DFT results

* Ca6NiPd2In3 (Cmmm, orthorhombic): DFT (r2SCAN) mass per unit volume 4.839 g cm⁻³, mean nearest-neighbour distance 3.094 Å, cell length a 5.024 Å, lattice constant b 15.03 Å, lattice constant c 7.785 Å, mean separation ⟨d⟩ between palladium and its 8 closest neighbors 3.038 Å
* CaHfAu2 (P4/mmm, tetragonal): DFT (r2SCAN) Ca-3d N(E_F) per eV per Ca atom 0.50, Hf-5d N(E_F) per eV per Hf atom 0.87, Au-5d N(E_F) per eV per Au atom 0.093
* Sc5Zn2Bi (I4/mcm, tetragonal): DFT (r2SCAN) intraband plasma frequency 1.74 eV, rms Fermi velocity ⟨v_F²⟩^(1/2) 1.86 ×10⁵ m/s, ρ_0 × λ 33.9 ×10⁻¹⁶ Ω m², smallest intraband plasma frequency 1.60 eV, maximum plasma frequency 1.98 eV, resistivity–mean free path product along the best axis 25.8 ×10⁻¹⁶ Ω m²
* Ni2ZrGe2 (I4/mmm, tetragonal): DFT (PBEsol) elastic modulus C33 252.5 GPa, elastic modulus C44 71.26 GPa, polycrystalline Poisson's ratio ν (Hill average) 0.332, speed of sound (longitudinal, polycrystalline) 5.527 km/s, speed of sound (shear waves, polycrystal) 2.772 km/s, Θ_D (elastic) 380.1 K
* Sr3Pd6Sn2 (Im-3m): DFT (r2SCAN) E_form -0.7 eV atom⁻¹
* Ba2CuScO4 (P4/mmm, tetragonal), valence-band holes: HSE06 + spin-orbit coupling Seebeck coefficient α for a doping density of 1e+18/cm³ at 600 K 808 uV/K, Seebeck coefficient α for a doping density of 1e+19/cm³ at 600 K 610 uV/K, Seebeck coefficient α for a doping density of 1e+20/cm³ at 600 K 415 uV/K, Seebeck coefficient α for a doping density of 1e+21/cm³ at 600 K 234 uV/K
* Rb3Sn4Cl12 (Im-3, cubic): r2SCAN+rVV10 net magnetic moment μ 0.0 μ_B/atom
* La2Ir2Ag (Immm, orthorhombic): DFT (r2SCAN) (remark: elastically unstable) stiffness matrix element C44 13.3 GPa, stiffness matrix element C55 26.0 GPa, stiffness matrix element C66 -3.3 GPa
* Sr3CuTe2O9 (P-3m1): DFT (r2SCAN) Te–O nearest-neighbor distance 1.93 Å, Cu–O nearest-neighbor distance 2.09 Å, Sr–O nearest-neighbor distance 2.83 Å
* LaAgPb (P63mc), holes: r2SCAN + spin-orbit coupling (remark: The undoped crystal's own electrons and holes change the coefficient by 10 μV/K or more up to 10²⁰ per cm³ at 300 K, up to 10²⁰ at 600 K and up to 10²⁰ at 900 K, and the second set's often at heavier doping and lower temperature too. Those values, of which some even have their sign reversed, hang on the overlap, and on giving electrons and holes the same relaxation time. r2SCAN can close a real gap) Seebeck coefficient α for a doping density of 1e+18/cm³ at 300 K -39 uV/K, Seebeck coefficient α for a doping density of 1e+19/cm³ at 300 K -38 uV/K, Seebeck coefficient α for a doping density of 1e+20/cm³ at 300 K -10 uV/K, Seebeck coefficient α for a doping density of 1e+21/cm³ at 300 K 29 uV/K
* BaAl2Ti2O8 (P-3, trigonal): LAK electron band mass 0.63 m_0
* ScZr2Pd3 (P4/mmm): DFT (r2SCAN) V_zz at the Sc nucleus -0.08 ×10²¹ V/m², η of the EFG at Sc 0.00, modulus of the scandium nuclear quadrupole coupling e²Qq/h 0.419 MHz, max. NQR freq. (Sc) 0.090 MHz, V_zz at the Zr nucleus -0.33 ×10²¹ V/m², η of the EFG at Zr 0.00